Within r²SCAN, hexagonal CaYGa in P6₃/mmc is found to have a field gradient Vzz (Ga) of 2.54 ×10²¹ V/m², a field gradient's asymmetry (Ga) of 0.00, a quadrupole coupling size (Ga) of 10.5 MHz and a highest NQR line (Ga) of 5.25 MHz.
K2YbHgF6 in C2 was studied in r²SCAN, where its field gradient Vzz (K) equals 1.65 ×10²¹ V/m², its field gradient's asymmetry (K) equals 0.85, its quadrupole coupling size (K) equals 2.41 MHz and its highest NQR line (K) equals 1.34 MHz.
Within r²SCAN, cubic Y₁₂Co₆Pt in Im-3 is found to have a field gradient Vzz (Y) of -4.29 ×10²¹ V/m², a field gradient's asymmetry (Y) of 0.67, a field gradient Vzz (Co) of 5.08 ×10²¹ V/m², a field gradient's asymmetry (Co) of 0.68, a quadrupole coupling size (Co) of 51.6 MHz and a highest NQR line (Co) of 10.5 MHz.
Within r²SCAN, MgMn3Rh4 in Pmmm is found to have a field gradient Vzz (Mg) of -0.08 ×10²¹ V/m², a field gradient's asymmetry (Mg) of 0.18, a quadrupole coupling size (Mg) of 0.365 MHz and a highest NQR line (Mg) of 0.109 MHz.